| Compound | Space group | Theory | Result |
|---|---|---|---|
| actinium oxybromide | P4/nmm | rev-vdW-DF2 | cell volume 138.2 Å³; number of atoms in the cell 6 |
| Bi2TeSe2 | C2/m | PET-MAD-S 1.6+D3(BJ) (machine-learned potential) | unit cell volume (Z = 4) 614.0 Å³ |
| intermetallic LaY3Mg6 | P21/m | r2SCAN meta-GGA | unit cell volume (20 atoms) 548.0 Å³; volume per atom 27.40 Å³ |
| rhodium manganese arsenide (Rh3MnAs4) | Pm | MACE-MPA-0 (machine-learned potential) | unit-cell volume 126.6 Å³; number of formula units Z 1 |
| Hf3RuCd2 | P4/mmm | DFT-LDA | unit cell volume 111.6 Å³; number of formula units Z 1 |
| Sc2SbSe | Pmmn | r²SCAN+D3(BJ)-ATM | volume of the unit cell (Z = 2) 184.4 Å³ |
| intermetallic RhIr6Pt | Fm-3m | r2SCAN meta-GGA | volume of the unit cell (Z = 4) 456.3 Å³ |
| In2SeS | P-6m2 | DFT-LDA | cell volume V 210.4 Å³; number of formula units Z 2 |